Compound; Symmetry; Case; Theory; Remark; Result
CoLa4Ca; P2_1/m; -; r2SCAN meta-GGA; -; "energy above the convex hull 86 meV per atom; atomization energy per atom 3.71 eV atom⁻¹; calculated density 5.23 g cm⁻³"
HfLiScSe4; Imma; -; vdW-DF-cx; doubtful: it includes the strain energy of another functional's geometry; ΔE_f -1.48 eV atom⁻¹
K2GeAs2; Ibam; at 300 kelvin; r2SCAN+rVV10; -; "lattice thermal conductivity (κ_l) along [100] 1.1 W/(m K); κ_L along b 0.87 W/(m K); LTC along the c-axis 2.5 W/(m K)"
Sn3Ag6Au2Cu; C2/m; -; rev-vdW-DF2; -; density of states within about 0.4 eV of the Fermi energy 0.303 states/eV per atom
C8H20Cl4N2Pb; P2_1/c; -; r2SCAN+SOC; -; "VB spin splitting 0.00 meV; valence-band spin-splitting coefficient α 0.00 eV Å; conduction-band spin splitting 0.00 meV; conduction band spin splitting parameter α_c 0.00 eV Å"
CaLaTe2; P63/mmc; -; r2SCAN+rVV10; -; Te 5p-band center vs. E_F (occupied states) -3.63 eV
KSrHgI5; C2/c; -; r2SCAN+rVV10; -; "computed direct band gap 2.33 eV; computed E_g (with SOC) 2.12 eV"
SrCa2TeO6; R-3; -; HSE06 hybrid DFT; -; ΔE_f -2.36 eV atom⁻¹
Mn2RhO6; P-31m; -; r2SCAN+U+rVV10; -; "mean Mn Bader volume 6.9 Å^3; mean Rh Bader volume 11.2 Å^3; mean O Bader volume 11.9 Å^3"
Rh3La; R-3m; (01-12) slab, top layer 3 Rh, then La; r2SCAN meta-GGA; -; E_vac − E_F 3.72 eV
Ni3Si4; R-3m; -; r2SCAN meta-GGA; -; incompressibility 175 GPa
Ag2RhMg; P4/mmm; -; r2SCAN meta-GGA; -; "CIELAB lightness 78; a* 3; CIELAB b* 0.00; CIELAB chroma 3"
C10H14N3O8P; P-1; -; r2SCAN+rVV10 shifted to the HSE06 gap; -; "static index of refraction (electronic only) 1.84; high-frequency relative permittivity 3.38; n at 589 nm 1.96; long-wavelength birefringence 0.480; birefringence (λ = 589 nm) 0.626; ν_d 6.7"
ferroelectric orthorhombic HfO2(100)/HfN(100) junction; -; -; r2SCAN+rVV10; "an idealized interface; this method failed its lab check"; "relaxed-ion A/C of the interface -0.1 m²/F; relaxed-ion interfacial contribution to the equivalent oxide thickness 0.0 angstrom"
GaTa3N6; C2; -; r2SCAN meta-GGA; -; ΔE_f -1.08 eV atom⁻¹
ordered Mg0.4Zn0.6S0.2Se0.8; Cm; (010) slab, 6.0 Å thin film; HSE06 hybrid DFT; -; "average nearest-neighbor distance ⟨d_NN⟩ 2.401 angstrom; film thickness t from the outermost nuclear positions 4.438 angstrom; minimum atomic pair distance r_min 2.267 angstrom"